DFT results

rhombohedral Br6 Ir1 Zn1 (R-3, No. 148) was studied in DFT-PBEsol, where its cell volume V (hexagonal axes, Z = 3) equals 581.0 Å³.
Within DFT-PBEsol, tetragonal Ag1 Pd1 Pt1 Zn1 (I4/mmm, No. 139) is found to have a volume of the unit cell (16 atoms) of 235.6 Å³.
Within DFT-PBEsol, monoclinic Ga1 In1 S6 Sc2 (Cm, No. 8) is found to have a cell volume of 421.7 Å³ and a number of formula units Z of 2.
Within r2SCAN+rVV10, hexagonal indium monotelluride (InTe) (P63/mmc, No. 194) is found to have a cell volume of 287.4 Å³, a number of formula units Z of 4 and a volume per atom of 35.92 Å³.
rhombohedral N2 Ti3 (R-3c, No. 167) was studied in DFT-PBEsol, where its conventional cell volume (hexagonal axes) equals 327.5 Å³, its number of atoms in the cell equals 30 and its volume per atom equals 10.92 Å³.
cubic cadmium(II) oxide (CdO) (Fm-3m, No. 225) was studied in PET-OMat-S (machine-learned potential), where its cell volume V equals 109.5 Å³, its number of formula units Z equals 4 and its volume per atom equals 13.69 Å³.
Within r2SCAN+rVV10, triclinic O5 Sb1 Y2 (P-1, No. 2) is found to have a unit cell volume of 880.0 Å³ and a number of formula units Z of 8.
Ge4Te3Se (P2/c) was studied in r2SCAN+rVV10, where its unit-cell volume equals 413.9 Å³ and its number of atoms in the cell equals 16.
monoclinic As1 In4 N2 P1 (Pm, No. 6) was studied in DFT-PBEsol, where its unit cell volume equals 165.3 Å³, its number of atoms in the cell equals 8 and its volume per atom equals 20.66 Å³.
Hf4S5TeSe2 (Cm) was studied in DFT-r2SCAN, where its conventional cell volume equals 601.5 Å³ and its number of formula units Z equals 2.
Within DFT-PBEsol, trigonal Hg2 Mg4 S1 Te5 (P3m1, No. 156) is found to have a cell volume V of 301.8 Å³ and a number of atoms in the cell of 12.
Within DFT-r2SCAN, Sr3InCrO6 (R-3c) is found to have a cell volume (hexagonal axes, 66 atoms) of 908.2 Å³.
Within DFT-r2SCAN, CaAg3Ga2 (Imma) is found to have a conventional cell volume (Z = 4) of 474.7 Å³ and a volume per atom of 19.78 Å³.
Within MACE-MPA-0 (machine-learned potential), tetragonal Ag1 Au1 Ga6 Ti8 (I4/mmm, No. 139) is found to have a unit cell volume (32 atoms) of 514.6 Å³.
Within BEEF-vdW, hexagonal Sc5 Sn3 (P63/mcm, No. 193) is found to have a cell volume V of 378.2 Å³ and a number of formula units Z of 2.
trigonal Mo4 Se3 Te5 (P3m1, No. 156) was studied in r2SCAN+rVV10, where its cell volume equals 283.9 Å³ and its number of formula units Z equals 1.
Within DFT-PBEsol, Sn2Ge3Se6 (C2) is found to have a unit-cell volume of 527.6 Å³ and a number of atoms in the cell of 22.
trigonal Hg2 S1 Se2 Zn1 (P3m1, No. 156) was studied in DFT (LDA), where its cell volume V equals 119.1 Å³ and its number of atoms in the cell equals 6.
Within DFT-r2SCAN, rhombohedral Al1 Ba1 Mg1 Pd1 (R3m, No. 160) is found to have a cell volume V (hexagonal axes) of 328.0 Å³ and a number of atoms in the cell of 12.
tetragonal Ce1 Ru2 Si2 (I4/mmm, No. 139) was studied in SCAN, where its cell volume V (Z = 2) equals 168.3 Å³.
Within DFT-PBEsol, hexagonal barium zirconium selenide (BaZrSe3) (P63/mmc, No. 194) is found to have a conventional cell volume (Z = 2) of 271.5 Å³.
trigonal Mo1 S3 Se1 W1 (P3m1, No. 156) was studied in PBE+D3(BJ), where its unit cell volume equals 107.6 Å³, its number of formula units Z equals 1 and its volume per atom equals 17.93 Å³.
Within DFT-HSE06, cubic O1 Sc3 Zn1 (Pm-3m, No. 221) is found to have a unit cell volume (5 atoms) of 82.51 Å³.
Within BEEF-vdW, trigonal Eu1 P2 Zn2 (P-3m1, No. 164) is found to have a unit cell volume of 101.8 Å³, a number of formula units Z of 1 and a volume per atom of 20.35 Å³.
Within DFT-r2SCAN, orthorhombic Cd2 Cu4 Ge1 S8 Si1 (Amm2, No. 38) is found to have a unit cell volume of 621.9 Å³ and a number of formula units Z of 2.
Within DFT-PBE, orthorhombic Cl3 K1 Yb1 (Pnma, No. 62) is found to have a volume of the unit cell (20 atoms) of 595.2 Å³.
Within DFT-PBE, cubic Mg1 Pt1 (P213, No. 198) is found to have a unit cell volume (8 atoms) of 133.6 Å³.
Within LAK, monoclinic As1 Bi2 S2 (C2/m, No. 12) is found to have a unit cell volume of 574.5 Å³, a number of atoms in the cell of 20 and a volume per atom of 28.73 Å³.
Within DFT-r2SCAN, monoclinic Cu2 Fe2 S3 Te1 (C2, No. 5) is found to have a unit cell volume of 316.2 Å³ and a number of atoms in the cell of 16.
trigonal ytterbium oxysulfide (Yb2O2S) (P-3m1, No. 164) was studied in r2SCAN+rVV10, where its cell volume V (5 atoms) equals 75.99 Å³.
Within DFT-r2SCAN, orthorhombic Ge3 Si1 W2 (Amm2, No. 38) is found to have a volume of the unit cell of 175.7 Å³ and a number of formula units Z of 2.
monoclinic B1 Ga1 P4 Y2 (Pm, No. 6) was studied in DFT-PBEsol, where its unit cell volume (Z = 1) equals 148.9 Å³.